Calculated properties

Compound, Symmetry, Functional, Remark, Result
AuSb, Fm-3m, r2SCAN+rVV10, -, unit cell volume (Z = 4) 182.2 Å³; volume per atom 22.78 Å³
YMnGa4, Pmma, DFT-r2SCAN, -, unit cell volume (Z = 2) 211.7 Å³
LiInS2, P3m1, PBE+D3(BJ), -, unit cell volume (4 atoms) 88.97 Å³
C2H4P4, Cc, rVV10, -, unit cell volume 647.1 Å³; number of formula units Z 4
BaNi2Fe8O13(TeO3)2, R3, r2SCAN+U+rVV10, -, unit cell volume (hexagonal axes) 1199 Å³; number of formula units Z 3
HTaO3, R-3c, DFT-r2SCAN, -, "unit cell volume (hexagonal axes, Z = 6) 267.5 Å³; volume per atom 8.916 Å³"
ZnTe, F-43m, MACE-MPA-0 (machine-learned potential), -, unit cell volume 238.9 Å³; number of formula units Z 4; volume per atom 29.86 Å³
Sr2Cu5Ga4, Fmmm, DFT-r2SCAN, -, unit cell volume (Z = 4) 810.0 Å³
W2BSi, P-6m2, DFT-PBEsol, -, unit cell volume (4 atoms) 51.42 Å³
TiRuO4, Cmmm, DFT-r2SCAN, -, unit cell volume 126.6 Å³; number of atoms in the cell 12
InHfIr2, I4/mmm, PET-OMat-S (machine-learned potential), -, unit cell volume 137.2 Å³; number of formula units Z 2; volume per atom 17.15 Å³
CsTl2SrCl5, Immm, r2SCAN+rVV10, -, unit cell volume (18 atoms) 639.0 Å³
TiSe2S, P2_1/m, r2SCAN+D3(BJ), -, unit cell volume (Z = 2) 163.2 Å³
NaFeO2, P41212, r2SCAN+U, -, unit cell volume 222.2 Å³; number of atoms in the cell 16
cubic ZnSe, -, DFT-PBEsol, -, unit cell volume 178.4 Å³; number of atoms in the cell 8
V2Mn2C, P4/mmm, DFT-r2SCAN, -, unit cell volume (5 atoms) 57.80 Å³
Sn2S3Se, P3m1, r2SCAN+D3(BJ), doubtful: it relaxed to a cell whose proportions differ from the given one's by over 8%, unit cell volume 140.7 Å³; number of formula units Z 1
SrZn2Sb2, P-3m1, DFT-PBEsol, -, unit cell volume 132.3 Å³; number of formula units Z 1
scheelite-type NaIO4, -, rev-vdW-DF2, -, unit cell volume (24 atoms) 338.2 Å³
Sr2RuNbO6, I4/m, DFT-PBEsol, -, unit cell volume 247.1 Å³; number of atoms in the cell 20; volume per atom 12.36 Å³
Na4LiIO6, C2/m, DFT-r2SCAN, -, unit cell volume 280.1 Å³; number of formula units Z 2
Cd2Ge2PSbAs2, C2, MS0, -, unit cell volume 414.6 Å³; number of formula units Z 2; volume per atom 25.91 Å³
CsLuS2, R-3m, DFT-PBEsol, -, "unit cell volume (hexagonal axes, Z = 3) 321.8 Å³"
Cs2BaMnBr6, P-3m1, r2SCAN+rVV10, -, unit cell volume (10 atoms) 395.2 Å³
Sc2PdZn6, C2/m, DFT-PBEsol, -, unit cell volume (18 atoms) 284.5 Å³
MgAuAs, Cmcm, DFT-HSE06, -, unit cell volume 296.8 Å³; number of formula units Z 4
β-Nb2N, -, MACE-MPA-0 (machine-learned potential), -, unit cell volume (9 atoms) 124.4 Å³
C9H9NO4, P-1, r2SCAN+rVV10, -, unit cell volume 417.7 Å³; number of atoms in the cell 46; volume per atom 9.080 Å³
LaCuSb, P6_3/mmc, PET-OMat-S (machine-learned potential), -, unit cell volume (Z = 2) 148.7 Å³
K3BiS4, I-43m, r2SCAN+rVV10, -, unit cell volume 451.8 Å³; number of atoms in the cell 16
BaSr, Cmmm, DFT-r2SCAN, -, unit cell volume 239.6 Å³; number of formula units Z 2; volume per atom 59.91 Å³
MgCd3Hg3Te7, R3m, DFT-PBEsol, -, unit cell volume (hexagonal axes) 1439 Å³; number of atoms in the cell 42